{"formula": "CuIn5Se4S4", "sg": "P-42m", "xc": "r²SCAN+rVV10 and r²SCAN", "remark": "signs depend on the cell's orientation", "piezoelectric strain coefficient (d14) [pC/N]": -14.1, "piezoelectric strain coefficient (d36) [pC/N]": -7.6}
{"formula": "wurtzstannite Cu2MnGeS4", "xc": "r²SCAN and PBEsol+U", "remark": "signs depend on the cell's orientation", "piezoelectric strain coefficient (d15) [pC/N]": -1.7, "piezoelectric strain coefficient (d24) [pC/N]": -2.6, "piezoelectric strain coefficient (d31) [pC/N]": -1.5, "piezoelectric strain coefficient (d32) [pC/N]": -1.6, "piezoelectric strain coefficient (d33) [pC/N]": 2.7}
{"formula": "YP3O9", "sg": "Cc", "xc": "DFT-r2SCAN", "remark": "signs depend on the cell's orientation", "piezoelectric strain coefficient (d31) [pC/N]": -0.6, "piezoelectric strain coefficient (d32) [pC/N]": 1.8, "piezoelectric strain coefficient (d33) [pC/N]": -1.9, "piezoelectric strain coefficient (d35) [pC/N]": -3.2}
{"formula": "K2Hg3Ge2S8", "sg": "C2", "xc": "r²SCAN+rVV10 and r²SCAN", "remark": "signs depend on the cell's orientation", "piezoelectric strain coefficient (d34) [pC/N]": 7.7, "piezoelectric strain coefficient (d36) [pC/N]": 2.4}
{"formula": "SrCrSeO6", "sg": "C2", "xc": "r²SCAN and HSE06", "remark": "signs depend on the cell's orientation", "piezoelectric strain coefficient (d34) [pC/N]": 3.7, "piezoelectric strain coefficient (d36) [pC/N]": 2.9}
{"formula": "ordered Sr0.25Ca0.75VO3", "sg": "Pm", "xc": "r²SCAN+U and HSE06", "remark": "signs depend on the cell's orientation", "piezoelectric strain coefficient (d11) [pC/N]": 1.5, "piezoelectric strain coefficient (d12) [pC/N]": 0.9, "piezoelectric strain coefficient (d13) [pC/N]": -0.6, "piezoelectric strain coefficient (d15) [pC/N]": 11.5, "piezoelectric strain coefficient (d24) [pC/N]": 0.6, "piezoelectric strain coefficient (d26) [pC/N]": 0.3}
{"formula": "MgCdSe2", "sg": "Cm", "xc": "r²SCAN+rVV10 and r²SCAN", "remark": "signs depend on the cell's orientation", "piezoelectric strain coefficient (d31) [pC/N]": -7.1, "piezoelectric strain coefficient (d32) [pC/N]": 2.3, "piezoelectric strain coefficient (d33) [pC/N]": 4.9, "piezoelectric strain coefficient (d35) [pC/N]": 1.5}
{"formula": "alpha-NaCuPO4", "xc": "r²SCAN and HSE06", "remark": "signs depend on the cell's orientation", "piezoelectric strain coefficient (d14) [pC/N]": -3.8, "piezoelectric strain coefficient (d25) [pC/N]": 1.0, "piezoelectric strain coefficient (d36) [pC/N]": -1.7}